First-principles data

According to HSE06 hybrid DFT, Rb₂KScF₆ (P2₁/c) has a calculated E_g^dir of 8.76 eV, a mass density of 3.27 g/cm3 and a signed distance to the hull of all other phases (positive above) of -11 meV/atom.